Computed values

formula, space group, case, method, result
hexagonal perovskite BaNiO₃, -, "under biaxial strain of +2% in the (112̄0) plane, other dimensions fixed", HSE06+BSE, photon energy of the first optically allowed exciton resonance 2.699 eV
SrNiH6, R-3m, -, HSE06+BSE, photon energy of the first optically allowed exciton resonance 3.106 eV; n at 589 nm including e–h interaction 2.611
CsNa2RhCl6, R-3, at 6 GPa, HSE06+BSE, photon energy of the first optically allowed exciton resonance 3.139 eV